First-principles data

We ran hybrid DFT (HSE06) on TaCuGa$_2$ (P4/mmm) and found that its lowest zone-center optical phonon frequency (negative if imaginary) is 120.3 1/cm.

When GaAl(BO$_3$)$_2$ (R$\bar{3}$) is calculated with DFT (r2SCAN), the mass density is 4.32 g/cm^3, the signed distance to the hull of all other phases (positive above) is -1 meV atom⁻¹ and the cohesive energy (E$_{coh}$) is 6.24 eV atom⁻¹.

When KMn(SeO$_4$)$_2$ (P$\bar{1}$) is calculated with DFT (r2SCAN), the K$_0$ is 32 GPa.

When titanium pyrophosphate (P2$_1$) is calculated with DFT (r2SCAN), the E_above_hull is 10 meV atom⁻¹, the cohesive energy (E$_{coh}$) is 5.81 eV atom⁻¹ and the mass density is 2.81 g/cm^3. Measurements on TiP2O7 (cubic, Pa-3) find a density of 3.106 g/cm³ (x-ray data).

We ran DFT (PBEsol) on ScZnAu$_4$ (Cmmm) and found that its mass density is 14.63 g/cm^3, its nearest-neighbor distance averaged over all atoms is 2.799 Å, its a is 4.848 Å, its b is 8.709 Å, its length of lattice vector c is 4.830 Å and its avg. NN distance at the Zn site (12 neighbors) is 2.927 Å.

When CsGeSbCl$_6$ (P312) is calculated with DFT (PBEsol), the Hill shear modulus is 3.75 GPa, the Young's modulus (Voigt–Reuss–Hill average) is 10.32 GPa, the elastic stiffness c11 is 22.61 GPa, the elastic stiffness c12 is 15.99 GPa and the elastic stiffness c13 is 10.02 GPa.

When Mg on Al's site in Al4Sb3As (P-43m) (in the growth that favours it most) is calculated with r2SCAN+rVV10 with HSE06 band edges, the defect formation energy ΔH$_D$,q (q = -1, E$_F$ = E$_V$) is 1.12 eV.

We ran DFT (r2SCAN) on SmCuCd (P$\bar{6}$2m) (remark: metallic, and in good metals electrons carry most of the heat) and found that its electronic thermal conductivity LσT at 300 K (Wiedemann–Franz) is 19 W/(m·K), its bulk modulus divided by modulus of rigidity is 2.70, its longitudinal elastic wave velocity (v$_l$) is 3.63 km/s, its v$_t$ is 1.81 km/s, its average sound velocity is 2.03 km/s, its Debye temperature (Θ$_D$) is 217 K and its minimum lattice thermal conductivity is 0.52 W/(m·K).